First-principles data

Calculations on ordered Cd0.5Hg0.5S (P3m1) with PET-MAD-S 1.6 (machine-learned potential) yield a unit-cell volume of 206.0 Å³ and a number of atoms in the cell of 8.
Calculations on Hf3TaS6Se2 (C2/m) with rVV10 yield a unit-cell volume (Z = 2) of 544.0 Å³.
Calculations on Zn4S3Se (P3m1) with DFT-PBE yield a unit-cell volume of 167.8 Å³ and a number of formula units Z of 1.
Calculations on NiLi (Pm-3m) with BEEF-vdW yield a unit-cell volume of 22.91 Å³ and a number of atoms in the cell of 2.
With PW91, we obtain for cubic GaSb a unit-cell volume (8 atoms) of 238.6 Å³ and a volume per atom of 29.82 Å³.
Calculations on Ni5GaAl2 (I4/mmm) with DFT-r2SCAN yield a unit-cell volume (16 atoms) of 182.4 Å³ and a volume per atom of 11.40 Å³.
Calculations on PuTl2SbTe4 (P2/m) with r2SCAN+rVV10 yield a unit-cell volume of 277.0 Å³, a number of formula units Z of 1 and a volume per atom of 34.62 Å³.
Calculations on Nb3NaK2S9 (P3m1) with DFT-PBE yield a unit-cell volume of 359.7 Å³, a number of formula units Z of 1 and a volume per atom of 23.98 Å³.